Simulation summary

Rb2CuTaS4 (Fddd, orthorhombic) was studied in r2SCAN+rVV10, where its unit cell volume equals 1758 Å³ and its number of atoms in the cell equals 64. TiCoGe (P-62m, hexagonal) was studied in r2SCAN (remark: doubtful), where its cell volume equals 121.7 Å³, its number of atoms in the cell equals 9 and its volume per atom equals 13.53 Å³. Within r2SCAN, orthorhombic-II zirconium oxide is found to have a unit cell volume of 121.4 Å³ and a number of atoms in the cell of 12. θ-Fe4Al13 was studied in revPBE, where its unit cell volume equals 1490 Å³ and its number of atoms in the cell equals 102. ilmenite potassium metaantimonate was studied in r2SCAN, where its volume of the conventional unit cell (hexagonal axes, 30 atoms) equals 462.0 Å³. Within r2SCAN, MgMnS2 (P-4m2, tetragonal) is found to have a unit cell volume (Z = 1) of 88.16 Å³. Within r2SCAN, Nd4Mg3Co2 (P2/m) is found to have a unit cell volume (Z = 1) of 234.1 Å³. Within PBE, HfTi3Mo2 (Imm2, orthorhombic) is found to have a unit cell volume of 212.3 Å³, a number of formula units Z of 2 and a volume per atom of 17.69 Å³. Within HSE06, BeCdO2 (Pmn21, orthorhombic) is found to have a cell volume (Z = 2) of 82.08 Å³ and a volume per atom of 10.26 Å³. Within PBEsol, RbCdYBr5Cl (P1, triclinic) is found to have a volume of the conventional unit cell (9 atoms) of 324.9 Å³. Within r2SCAN+rVV10, D019 WIr3 is found to have a volume of the unit cell (Z = 2) of 114.6 Å³. Within LDA, Cs2LiGaF6 (P-3m1) is found to have a conventional cell volume (Z = 1) of 156.1 Å³.